Computed values

At the DFT (r2SCAN) level, tetragonal FrLiMgTe₂ (#119) shows a unit cell volume of 349.2 Å³ and a number of atoms in the cell of 10.

According to rev-vdW-DF2, monoclinic HfTiS₃Se (#6) has a unit-cell volume of 126.7 Å³ and a number of formula units Z of 1.

According to r2SCAN+rVV10, pre-perovskite lead(II) titanate (#87) has a unit cell volume of 576.8 Å³ and a number of atoms in the cell of 40.

According to r2SCAN+rVV10, CsGe7P15 (R3m) has a unit cell volume (hexagonal axes, Z = 3) of 1486 Å³.

According to r2SCAN+rVV10, orthorhombic CsBaP (#60) has a unit cell volume (Z = 16) of 1824 Å³ and a volume per atom of 38.00 Å³.

According to hybrid DFT (HSE06), triclinic MgAl₂S₂Se₂ (#1) has a cell volume (Z = 1) of 167.6 Å³ and a volume per atom of 23.94 Å³.

At the DFT-PBEsol level, orthorhombic Th₃Ru (#63) shows a conventional cell volume (16 atoms) of 423.8 Å³ and a volume per atom of 26.49 Å³.

At the DFT-PBEsol level, tetragonal diruthenium trisilicide (#116) shows a unit cell volume of 273.5 Å³, a number of formula units Z of 4 and a volume per atom of 13.67 Å³.

At the DFT (r2SCAN) level, Ti6ZnTe2 (P-62m) shows a unit cell volume (Z = 1) of 161.3 Å³.

At the DFT (r2SCAN) level, trigonal Ti₂VC₂Si (#156) shows a cell volume V (12 atoms) of 137.4 Å³ and a volume per atom of 11.45 Å³.

At the DFT (r2SCAN) level, K2NiF4-type dicalcium germanate shows a conventional cell volume (Z = 2) of 163.0 Å³.

At the DFT-PBEsol level, Cs2CoSeSF (Cm) (remark: doubtful: it relaxed to a cell whose proportions differ from the given one's by over 8%) shows a cell volume (Z = 2) of 267.2 Å³.

At the DFT (r2SCAN) level, tetragonal TaNb₂As (#82) shows a unit cell volume (Z = 8) of 553.6 Å³.

At the DFT (r2SCAN) level, Cu2ZnO4 (I41/amd) shows a unit cell volume (Z = 4) of 305.8 Å³ and a volume per atom of 10.92 Å³.

According to DFT-PBE, hcp metallic silver (#194) has a unit-cell volume (2 atoms) of 35.75 Å³.

According to r2SCAN+rVV10, PbSiAsO6 (P312) has a unit cell volume (18 atoms) of 200.2 Å³.